First-principles data

Crystal, Space group, Theory, Remark, Calculated energy band gap [eV]
RbSrGaF6, P312, HSE06, -, 8.10
SrIrF6, R-3, HISS, doubtful, 3.26
Se2O5, P21/c, r²SCAN+rVV10, -, 3.65
Sr2Ag2ZrS5, C2/m, HSE06, -, 1.16